triclinic AlAuPd [P-1] | r2SCAN meta-GGA | electrons per atom (filled shells, Pd 4d): 9.4 | band centre from the Fermi level (filled shells, Pd 4d): -3.24 eV | electrons per atom (filled shells, Au 5d): 9.6 | band centre from the Fermi level (filled shells, Au 5d): -5.28 eV | electrons per atom (filled shells, Al 3p): 2.2 | band centre from the Fermi level (filled shells, Al 3p): -4.30 eV
hexagonal Ir2Y [P63/mmc] | r2SCAN meta-GGA | electrons per atom (filled shells, Y 4d): 2.1 | band centre from the Fermi level (filled shells, Y 4d): -3.03 eV | electrons per atom (filled shells, Ir 5d): 7.9 | band centre from the Fermi level (filled shells, Ir 5d): -3.27 eV